DFT results

- Sn3CSi (space group R3m): DFT-r2SCAN mass per unit volume 5.569 g cm⁻³, ⟨dNN⟩ 2.322 Å, cell length a 3.722 Å, cell length c 59.08 Å, average distance from the C site to its 4 nearest neighbors 2.208 Å
- Sr5LaSn4O14 (space group Cm): r2SCAN+rVV10 mass per unit volume 6.09 g cm⁻³, E_hull (compound itself excluded from the hull) 66 meV/atom, cohesion energy 5.47 eV atom⁻¹, density of states at the Fermi level 0.05 per eV per atom
- CaY6Te8 (space group Fm-3m): r2SCAN+rVV10 mass per unit volume 5.74 g cm⁻³, E_hull (compound itself excluded from the hull) 24 meV/atom, cohesion energy 4.88 eV atom⁻¹, density of states at the Fermi level 0.32 per eV per atom
- cristobalite-type BPO4: DFT-r2SCAN mass per unit volume 2.79 g cm⁻³, E_hull (compound itself excluded from the hull) -180 meV/atom, cohesion energy 5.94 eV atom⁻¹ [experiment: density = 2.81 g/cm³]
- SrS2 (space group Pa-3, No. 205): r2SCAN+rVV10 mass per unit volume 3.01 g cm⁻³, E_hull (compound itself excluded from the hull) 98 meV/atom, cohesion energy 4.26 eV atom⁻¹
- Nb5Re3 (space group Im-3m): DFT-r2SCAN mass per unit volume 12.81 g cm⁻³, E_hull (compound itself excluded from the hull) -1 meV/atom, cohesion energy 7.16 eV atom⁻¹, density of states at the Fermi level 0.41 per eV per atom
- AuAgTi2 (space group Pmm2, No. 25), periodic 3/3 multilayer: DFT-r2SCAN mass per unit volume 9.764 g cm⁻³, ⟨dNN⟩ 2.830 Å, cell length a 2.960 Å, lattice parameter b 13.90 Å, cell length c 4.967 Å, mean Ag–neighbor distance (12 nearest neighbors) 2.894 Å
- Al0.62La0.38O1.5 glass: r2SCAN+rVV10 (remark: a learned potential made the glass) dens. 4.58 g cm⁻³